Simulation summary

η-Ti3N2, partner: GaN(10-10), face: (0 1 8) | r²SCAN+rVV10 with HSE06's edges | n-type Schottky barrier height on GaN(10−10) (r2SCAN+rVV10 with HSE06 band edges) 1.32 eV | p-type Schottky barrier height on GaN(10−10) (r2SCAN+rVV10 with HSE06 band edges) 1.92 eV